{"formula": "orthorhombic Zn9Ir2Ca3", "sg": "Immm, #71", "xc": "r2SCAN meta-GGA", "energy above hull [meV/atom]": 35, "cohesive energy [eV/atom]": 2.75, "states at Fermi level [per eV per atom]": 0.43, "unenhanced Sommerfeld coefficient [mJ/(mol K²)]": 14.4, "density [g/cm³]": 7.30, "formation energy with spin-orbit coupling [eV/atom]": -0.335}
{"formula": "hexagonal GaCdPr", "sg": "P-62m, #189", "xc": "r2SCAN meta-GGA", "energy above hull [meV/atom]": 9, "states at Fermi level [per eV per atom]": 0.13, "unenhanced Sommerfeld coefficient [mJ/(mol K²)]": 0.93, "density [g/cm³]": 7.42}
{"formula": "Ag2CdGeS4", "sg": "Pna21", "xc": "r2SCAN meta-GGA", "isochoric heat capacity (50 K) [J/(mol K)]": 72.0, "isochoric heat capacity (100 K) [J/(mol K)]": 120.0, "isochoric heat capacity (200 K) [J/(mol K)]": 167.2, "isochoric heat capacity (298 K) [J/(mol K)]": 183.2, "isochoric heat capacity (600 K) [J/(mol K)]": 195.2, "isochoric heat capacity (1000 K) [J/(mol K)]": 197.6}
{"formula": "Ba8PtAgAu2", "sg": "P2/m", "xc": "r2SCAN meta-GGA", "energy above hull [meV/atom]": 16, "cohesive energy [eV/atom]": 3.14, "states at Fermi level [per eV per atom]": 0.78, "unenhanced Sommerfeld coefficient [mJ/(mol K²)]": 22.1, "density [g/cm³]": 5.13, "formation energy with spin-orbit coupling [eV/atom]": -0.489}
{"formula": "V2Cr4Zn3C3", "sg": "C2/c", "xc": "r2SCAN meta-GGA", "energy above hull [meV/atom]": 116, "cohesive energy [eV/atom]": 4.34, "states at Fermi level [per eV per atom]": 0.53, "unenhanced Sommerfeld coefficient [mJ/(mol K²)]": 15.0, "density [g/cm³]": 6.52}
{"formula": "tetragonal Ir8Fe", "sg": "I4/mmm, #139", "xc": "r2SCAN meta-GGA", "energy above hull [meV/atom]": 38, "cohesive energy [eV/atom]": 6.88, "states at Fermi level [per eV per atom]": 0.87, "unenhanced Sommerfeld coefficient [mJ/(mol K²)]": 18.45, "density [g/cm³]": 20.98, "formation energy with spin-orbit coupling [eV/atom]": -0.033}
{"formula": "hexagonal MgSc3C", "sg": "P6_3/mmc, #194", "xc": "r2SCAN meta-GGA", "energy above hull [meV/atom]": 67, "cohesive energy [eV/atom]": 4.61, "states at Fermi level [per eV per atom]": 0.38, "unenhanced Sommerfeld coefficient [mJ/(mol K²)]": 4.50, "density [g/cm³]": 2.73}
{"formula": "tetragonal PdMnBaAs2", "sg": "I-4m2, #119", "xc": "r2SCAN meta-GGA", "energy above hull [meV/atom]": 48, "cohesive energy [eV/atom]": 3.90, "states at Fermi level [per eV per atom]": 0.45, "unenhanced Sommerfeld coefficient [mJ/(mol K²)]": 5.35, "density [g/cm³]": 6.59}
{"formula": "gamma-CuMoO4", "sg": "P-1", "xc": "r2SCAN meta-GGA", "isochoric heat capacity (50 K) [J/(mol K)]": 20.4, "isochoric heat capacity (100 K) [J/(mol K)]": 51.6, "isochoric heat capacity (200 K) [J/(mol K)]": 91.2, "isochoric heat capacity (298 K) [J/(mol K)]": 112.2, "isochoric heat capacity (600 K) [J/(mol K)]": 136.8, "isochoric heat capacity (1000 K) [J/(mol K)]": 144.6}
{"formula": "cubic La4SbAs3", "sg": "Pm-3m, #221", "xc": "GGA-PBEsol", "mean linear thermal expansion coefficient at 300 K [10⁻⁶/K]": 10.31, "mean Grüneisen parameter at 300 K": 1.537, "heat capacity at constant pressure at 300 K [J/(mol K)]": 196.56, "entropy at 298.15 K [J/(mol K)]": 322.08}
{"formula": "FeZn", "sg": "P4/mmm", "xc": "r2SCAN meta-GGA", "energy above hull [meV/atom]": 10, "cohesive energy [eV/atom]": 3.08, "states at Fermi level [per eV per atom]": 0.40, "unenhanced Sommerfeld coefficient [mJ/(mol K²)]": 1.86, "density [g/cm³]": 8.04}
{"formula": "monoclinic BiGeTe3", "sg": "C2/m, #12", "xc": "r2SCAN+rVV10", "vibrational entropy (50 K) [J/(mol K)]": 54.5, "vibrational entropy (100 K) [J/(mol K)]": 120.0, "vibrational entropy (200 K) [J/(mol K)]": 200.0, "vibrational entropy (298 K) [J/(mol K)]": 248.5, "vibrational entropy (600 K) [J/(mol K)]": 334.5, "vibrational entropy (1000 K) [J/(mol K)]": 398.5}
{"formula": "tetragonal PtRb3H5", "sg": "P4/mbm, #127", "xc": "r2SCAN meta-GGA", "isochoric heat capacity (50 K) [J/(mol K)]": 75.6, "isochoric heat capacity (100 K) [J/(mol K)]": 99.0, "isochoric heat capacity (200 K) [J/(mol K)]": 124.2, "isochoric heat capacity (298 K) [J/(mol K)]": 144.9, "isochoric heat capacity (600 K) [J/(mol K)]": 182.7, "isochoric heat capacity (1000 K) [J/(mol K)]": 203.4}
{"formula": "trigonal MnHgSbI6", "sg": "P312, #149", "xc": "r2SCAN+U+rVV10", "energy above hull [meV/atom]": 102, "states at Fermi level [per eV per atom]": 0.27, "unenhanced Sommerfeld coefficient [mJ/(mol K²)]": 5.67, "density [g/cm³]": 5.50, "formation energy with spin-orbit coupling [eV/atom]": -0.391}
{"formula": "CaBe2Ge2-type Ni2SmAs2", "xc": "r2SCAN meta-GGA", "energy above hull [meV/atom]": 6, "states at Fermi level [per eV per atom]": 0.33, "unenhanced Sommerfeld coefficient [mJ/(mol K²)]": 3.95, "density [g/cm³]": 8.55}
{"formula": "orthorhombic ZnCuNi4", "sg": "Cmmm, #65", "xc": "r2SCAN meta-GGA", "energy above hull [meV/atom]": 35, "cohesive energy [eV/atom]": 4.05, "states at Fermi level [per eV per atom]": 1.24, "unenhanced Sommerfeld coefficient [mJ/(mol K²)]": 17.58, "density [g/cm³]": 9.14}
{"formula": "hexagonal GaIrV", "sg": "P-62m, #189", "case": "(10-10) facet, 18.6 Å slab", "xc": "PBEsol+DMFT", "remark": "doubtful: the result may owe much to the strain of another method's geometry", "electronic heat capacity coefficient γ [mJ/(mol K²)]": 7.236}
{"formula": "rhombohedral InAgTi3Zr3", "sg": "R3, #146", "xc": "PBEsol+DMFT", "electronic heat capacity coefficient γ [mJ/(mol K²)]": 25.280}
{"formula": "apatite-type La3Ba2Si3O12F", "xc": "r2SCAN meta-GGA", "vibrational entropy (50 K) [J/(mol K)]": 40, "vibrational entropy (100 K) [J/(mol K)]": 134, "vibrational entropy (200 K) [J/(mol K)]": 315, "vibrational entropy (298 K) [J/(mol K)]": 458, "vibrational entropy (600 K) [J/(mol K)]": 764, "vibrational entropy (1000 K) [J/(mol K)]": 1014}
{"formula": "orthorhombic SnZrGe", "sg": "Cmcm, #63", "xc": "PET-MAD, harmonic, at constant volume, on a structure that the potential relaxed and DFT didn't", "harmonic heat capacity at 298 K by a learned potential [J/(mol K)]": 71.7}
{"formula": "BaPdAg2Ga4", "sg": "R-3m", "xc": "PBEsol+DMFT", "electronic heat capacity coefficient γ [mJ/(mol K²)]": 8.888}
{"formula": "orthorhombic Ga5Y", "sg": "Cmmm, #65", "xc": "r2SCAN meta-GGA", "energy above hull [meV/atom]": 128, "cohesive energy [eV/atom]": 3.32, "states at Fermi level [per eV per atom]": 0.38, "unenhanced Sommerfeld coefficient [mJ/(mol K²)]": 5.40, "density [g/cm³]": 6.46}
{"formula": "trigonal W2TiSe2S4", "sg": "P3m1, #156", "xc": "r2SCAN+rVV10", "energy above hull [meV/atom]": 108, "cohesive energy [eV/atom]": 5.32, "states at Fermi level [per eV per atom]": 0.07, "unenhanced Sommerfeld coefficient [mJ/(mol K²)]": 1.44, "density [g/cm³]": 6.53, "formation energy with spin-orbit coupling [eV/atom]": -0.921}
{"formula": "monoclinic AuAg6Pt2", "sg": "C2/m, #12", "xc": "r2SCAN meta-GGA", "energy above hull [meV/atom]": 37, "cohesive energy [eV/atom]": 3.58, "states at Fermi level [per eV per atom]": 0.27, "unenhanced Sommerfeld coefficient [mJ/(mol K²)]": 5.67, "density [g/cm³]": 13.61, "formation energy with spin-orbit coupling [eV/atom]": -0.013}
{"formula": "WFeRhIr", "sg": "I-4m2", "xc": "r2SCAN meta-GGA", "energy above hull [meV/atom]": 47, "cohesive energy [eV/atom]": 6.52, "states at Fermi level [per eV per atom]": 0.52, "unenhanced Sommerfeld coefficient [mJ/(mol K²)]": 4.92, "density [g/cm³]": 15.95, "formation energy with spin-orbit coupling [eV/atom]": -0.219}
{"formula": "rhombohedral copper indium ditelluride (CuInTe2)", "sg": "R3m, #160", "xc": "PET-OMAD-S (machine-learned potential)", "entropy at 298.15 K [J/(mol K)]": 177.24, "experiment": "CuInTe2 (I-42d): standard entropy 180.8 J/(mol K) (298 K, integrated from measured Cp, low-temperature calorimetry)"}
{"formula": "crystalline Cu7In3", "xc": "r2SCAN meta-GGA", "volume change on forming from the elements [%]": -9.40, "heat of formation [kJ/mol]": -36.6, "energy above competing phases [kJ/mol]": -15.3, "Young's modulus [GPa]": 123.800, "bulk modulus [GPa]": 117.7, "shear modulus [GPa]": 46.7}
{"formula": "hexagonal Ni7W", "sg": "P-6m2, #187", "xc": "PBEsol+DMFT", "electronic heat capacity coefficient γ [mJ/(mol K²)]": 18.440}
{"formula": "tetragonal Co3W", "sg": "P4/mmm, #123", "xc": "PBEsol+DMFT", "electronic heat capacity coefficient γ [mJ/(mol K²)]": 42.36}
{"formula": "SrSn2", "sg": "P-3m1", "xc": "r2SCAN meta-GGA", "energy above hull [meV/atom]": 12, "cohesive energy [eV/atom]": 3.36, "states at Fermi level [per eV per atom]": 0.09, "unenhanced Sommerfeld coefficient [mJ/(mol K²)]": 0.60, "density [g/cm³]": 5.43, "formation energy with spin-orbit coupling [eV/atom]": -0.593}
{"formula": "tetragonal ZrBaP", "sg": "P4/nmm, #129", "xc": "r2SCAN+rVV10", "energy above hull [meV/atom]": 101, "cohesive energy [eV/atom]": 4.96, "states at Fermi level [per eV per atom]": 0.48, "unenhanced Sommerfeld coefficient [mJ/(mol K²)]": 3.42, "density [g/cm³]": 4.56}
{"formula": "orthorhombic MnCu2O4", "sg": "Fddd, #70", "xc": "r2SCAN+U", "energy above hull [meV/atom]": 165, "states at Fermi level [per eV per atom]": 0.23, "unenhanced Sommerfeld coefficient [mJ/(mol K²)]": 3.85, "density [g/cm³]": 5.21}